Simulation summary

r2SCAN+D3 run on OsO4 [C2/c, no. 15] finished: ΔH_f = -1.02 eV/atom [experimental value: formation enthalpy = -94.1 kcal/mol (298 K)]
OFR2 run on Sb2O2S [Pnnm, no. 58] finished: ΔH_f = -0.93 eV/atom
vdW-DF2 run on NaLi3Au4Br8 [R-3m, no. 166] (remark: doubtful: it includes the strain energy of another functional's geometry) finished: ΔH_f = -1.06 eV/atom
r2SCAN run on PtAgAu [C2/m, no. 12] finished: ΔH_f = -0.02 eV/atom